Simulation summary

tetragonal PuK₄F₁₀ (space group No. 87) was studied in DFT (r2SCAN), where its magnitude of the Pu spin magnetic moment with spin-orbit coupling equals 2.39 μB and its total spin magnetic moment with spin-orbit coupling equals 0.70 μB per formula unit.

Within r2SCAN+rVV10, rhombohedral Pa₃LiRb₄S₈ (space group No. 166) is found to have a magnitude of the Pa spin magnetic moment with spin-orbit coupling of 0.93 μB and a total spin magnetic moment with spin-orbit coupling of 3.75 μB per formula unit.

Within DFT (r2SCAN), tetragonal Pt₂MnHf (space group No. 123) is found to have a magnitude of the Mn spin magnetic moment with spin-orbit coupling of 4.04 μB and a total spin magnetic moment with spin-orbit coupling of 4.21 μB per formula unit.

Within DFT (r2SCAN), Hf2Fe3Sn (space group P63/mmc) is found to have a magnitude of the Fe spin magnetic moment with spin-orbit coupling of 2.42 μB.

rhombohedral Pt₃PdNi₃ (space group No. 148) was studied in DFT (r2SCAN), where its magnitude of the Ni spin magnetic moment with spin-orbit coupling equals 0.97 μB, its magnitude of the Pd spin magnetic moment with spin-orbit coupling equals 0.25 μB, its magnitude of the Pt spin magnetic moment with spin-orbit coupling equals 0.31 μB and its total spin magnetic moment with spin-orbit coupling equals 3.85 μB per formula unit.

Within r2SCAN+rVV10, tetragonal SnMnK₂Te₄ (space group No. 121) is found to have a magnitude of the Mn spin magnetic moment with spin-orbit coupling of 4.43 μB.

Within DFT (r2SCAN), RbOsO3 (space group P63/mmc) is found to have a magnitude of the Os spin magnetic moment with spin-orbit coupling of 0.91 μB.

Within DFT (r2SCAN), Hf3Fe8In (space group R3m) is found to have a magnitude of the Hf spin magnetic moment with spin-orbit coupling of 0.58 μB, a magnitude of the Fe spin magnetic moment with spin-orbit coupling of 2.45 μB and a total spin magnetic moment with spin-orbit coupling of 15.45 μB per formula unit.

Within DFT (r2SCAN), cubic NpSrF₆ (space group No. 225) is found to have a magnitude of the Np spin magnetic moment with spin-orbit coupling of 2.45 μB and a total spin magnetic moment with spin-orbit coupling of 2.88 μB per formula unit.

Within DFT (r2SCAN), NiAs-type chromium monotelluride is found to have a magnitude of the Cr spin magnetic moment with spin-orbit coupling of 3.86 μB, a magnitude of the Te spin magnetic moment with spin-orbit coupling of 0.15 μB and a total spin magnetic moment with spin-orbit coupling of 4.00 μB per formula unit.

tetragonal Pt₅Fe₄Mg (space group No. 123) was studied in DFT (r2SCAN), where its magnitude of the Fe spin magnetic moment with spin-orbit coupling equals 3.31 μB and its total spin magnetic moment with spin-orbit coupling equals 14.42 μB per formula unit.

Within r2SCAN+rVV10, monoclinic NpYRb₂Te₄ (space group No. 10) is found to have a magnitude of the Np spin magnetic moment with spin-orbit coupling of 3.69 μB.